Simulation summary

Calculations on ErGa<sub>3</sub> in Pm-3m with r²SCAN yield a free-carrier plasma energy without interband screening of 7.32 eV, a lowest plasmon excitation energy of 14.43 eV, a −ε′/ε″ (633 nm) of 0.37, a fraction of incident sunlight absorbed by an opaque specimen of 28 %, a T<sub>vis</sub> of a 10 nm film of 11 % and an average interband dielectric loss factor ε″ over the 800–2500 nm band of 32.
Calculations on InBi in P6<sub>3</sub>/m with r2SCAN+rVV10 yield a worst-axis ρ<sub>0λ</sub> of 20.4 ×10⁻¹⁶ Ω m².
With r2SCAN with HSE06 band edges, we obtain for Li on the Mg site in Sr<sub>2</sub>MgH<sub>6</sub> in P-3m1 a (+/-) transition level above the valence band of 1.46 eV and a (+/-) transition level below the conduction band of 2.26 eV.
Calculations on an orthorhombic ZrSi<sub>2</sub>(010)/cubic SiC<sub>2</sub>N<sub>4</sub>(110) stack with r2SCAN+rVV10 yield a minimum interfacial distance of 2.09 Å and an interfacial dipole of -1.26 eV.
Calculations on Hf<sub>6</sub>CO in C2/m with r²SCAN yield a reflectance at a wavelength of 450 nm of 49 %, a reflectance at a wavelength of 550 nm of 52 %, a reflectance at a wavelength of 633 nm of 52 % and a reflectance at a wavelength of 650 nm of 53 %.
With r2SCAN with HSE06 band edges, we obtain for N on O's site in Hf3GeO8 in I-42m (site 8i at 0.21 0.21 0.41, in the growth that favours it most) a formation energy in the +3 charge state with the Fermi level at the valence band maximum of -1.46 eV, a formation energy in the 0 charge state with the Fermi level at the valence band maximum of 3.19 eV and a formation energy in the -1 charge state with the Fermi level at the valence band maximum of 4.95 eV.
With r2SCAN+rVV10, we obtain for melt-quenched amorphous Al<sub>2</sub>O<sub>3</sub>–B<sub>2</sub>O<sub>3</sub>–SiO<sub>2</sub> (71.7 mol% Al<sub>2</sub>O<sub>3</sub>, 17 mol% B<sub>2</sub>O<sub>3</sub>, 11.3 mol% SiO<sub>2</sub>) (remark: a learned potential made the glass) a site-averaged Al Born charge of 2.78 e, a site-averaged B Born charge of 2.26 e, a site-averaged O Born charge of -1.77 e and a site-averaged Si Born charge of 3.20 e.
With HSE06+SOC, we obtain for RhAsP in P2<sub>1</sub>/c a S (undoped, 600 K) of 415 μV/K and a S (undoped, 900 K) of 291 μV/K.